Simulation summary

r²SCAN predicts that Pd2AgAu3 (P4/mmm, tetragonal) has a 4d-projected local density of states at the Fermi level per eV per palladium atom of 0.58, a 4d-projected local density of states at the Fermi level per eV per silver atom of 0.034 and a 5d-projected local density of states at the Fermi level per eV per gold atom of 0.12.
r²SCAN gives Y2Mg2Ni15 (R-3m, rhombohedral) a 4d-projected local density of states at the Fermi level per eV per yttrium atom of 0.33 and a 3d-projected local density of states at the Fermi level per eV per nickel atom of 0.86.
r²SCAN gives HfMoCo4 (F-43m) a 5d-projected local density of states at the Fermi level per eV per hafnium atom of 0.31, a 4d-projected local density of states at the Fermi level per eV per molybdenum atom of 1.13 and a 3d-projected local density of states at the Fermi level per eV per cobalt atom of 0.93.
r2SCAN+U gives Y2FeO5 (Pnma, orthorhombic) a 4d-projected local density of states at the Fermi level per eV per yttrium atom of 0.006, a 3d-projected local density of states at the Fermi level per eV per iron atom of 0.086 and a 2p-projected local density of states at the Fermi level per eV per oxygen atom of 0.076.
r²SCAN predicts that Sr2PdCu3Ge4 (P-4m2, tetragonal) has a 4d-projected local density of states at the Fermi level per eV per strontium atom of 0.42, a 4d-projected local density of states at the Fermi level per eV per palladium atom of 0.37, a 3d-projected local density of states at the Fermi level per eV per copper atom of 0.15, a 4s-projected local density of states at the Fermi level per eV per germanium atom of 0.067 and a 4p-projected local density of states at the Fermi level per eV per germanium atom of 0.53.
r²SCAN predicts that Ca3Ge2Si2 (Immm) has a 3d-projected local density of states at the Fermi level per eV per calcium atom of 0.50, a 4s-projected local density of states at the Fermi level per eV per germanium atom of 0.034, a 4p-projected local density of states at the Fermi level per eV per germanium atom of 0.25 and a 3p-projected local density of states at the Fermi level per eV per silicon atom of 0.35.
r2SCAN+U gives LaMn4Am3O12 (Pm, monoclinic) a 5d-projected local density of states at the Fermi level per eV per lanthanum atom of 0.002, a 4f-projected local density of states at the Fermi level per eV per lanthanum atom of 0.002, a 3d-projected local density of states at the Fermi level per eV per manganese atom of 0.036, a 6d-projected local density of states at the Fermi level per eV per americium atom of 0.004, a 5f-projected local density of states at the Fermi level per eV per americium atom of 0.23 and a 2p-projected local density of states at the Fermi level per eV per oxygen atom of 0.015.
r²SCAN gives AgAuZn3 (Pnma, orthorhombic) a 4d-projected local density of states at the Fermi level per eV per silver atom of 0.036, a 5d-projected local density of states at the Fermi level per eV per gold atom of 0.059 and a 3d-projected local density of states at the Fermi level per eV per zinc atom of 0.005.
r2SCAN+rVV10 gives CuAuTe4 (P2/c) a 3d-projected local density of states at the Fermi level per eV per copper atom of 0.043, a 5d-projected local density of states at the Fermi level per eV per gold atom of 0.032, a 5s-projected local density of states at the Fermi level per eV per tellurium atom of 0.004 and a 5p-projected local density of states at the Fermi level per eV per tellurium atom of 0.081.
r²SCAN predicts that WGeAs (C2/m, monoclinic) has a 5d-projected local density of states at the Fermi level per eV per tungsten atom of 0.25, a 4s-projected local density of states at the Fermi level per eV per germanium atom of 0.007, a 4p-projected local density of states at the Fermi level per eV per germanium atom of 0.039, a 4s-projected local density of states at the Fermi level per eV per arsenic atom of 0.008 and a 4p-projected local density of states at the Fermi level per eV per arsenic atom of 0.029.
r²SCAN gives Cu3MnS4 (I-42m, tetragonal) a 3d-projected local density of states at the Fermi level per eV per copper atom of 0.41, a 3d-projected local density of states at the Fermi level per eV per manganese atom of 0.42 and a 3p-projected local density of states at the Fermi level per eV per sulfur atom of 0.46.
r²SCAN predicts that NbV2Rh (P42/mmc, tetragonal) has a 4d-projected local density of states at the Fermi level per eV per niobium atom of 0.47, a 3d-projected local density of states at the Fermi level per eV per vanadium atom of 0.72 and a 4d-projected local density of states at the Fermi level per eV per rhodium atom of 0.31.
r²SCAN predicts that Ni14IrPt (Amm2) has a 3d-projected local density of states at the Fermi level per eV per nickel atom of 1.01, a 5d-projected local density of states at the Fermi level per eV per iridium atom of 0.85 and a 5d-projected local density of states at the Fermi level per eV per platinum atom of 0.52.
r²SCAN gives Sc2PtZn (P4/mmm, tetragonal) a 3d-projected local density of states at the Fermi level per eV per scandium atom of 0.67, a 5d-projected local density of states at the Fermi level per eV per platinum atom of 0.20 and a 3d-projected local density of states at the Fermi level per eV per zinc atom of 0.015.
r²SCAN predicts that SrCa2Rh6P6 (Immm, orthorhombic) has a 4d-projected local density of states at the Fermi level per eV per strontium atom of 0.32, a 3d-projected local density of states at the Fermi level per eV per calcium atom of 0.32, a 4d-projected local density of states at the Fermi level per eV per rhodium atom of 0.75 and a 3p-projected local density of states at the Fermi level per eV per phosphorus atom of 0.37.
r2SCAN+rVV10 predicts that Ba4Pt2Bi5 (P2/m) has a 5d-projected local density of states at the Fermi level per eV per barium atom of 0.20, a 5d-projected local density of states at the Fermi level per eV per platinum atom of 0.36, a 6s-projected local density of states at the Fermi level per eV per bismuth atom of 0.022 and a 6p-projected local density of states at the Fermi level per eV per bismuth atom of 0.40.